Formula & Symmetry & Case & Theory & Mean initial-state estimate of the Pt 4f7/2 binding energy [eV] & Range of the initial-state estimates of Pt 4f7/2 over the sites [eV] \\
\hline
BiPtTe & P213 & element: Pt & r2SCAN, initial state alone & 71.35 & 0.00 \\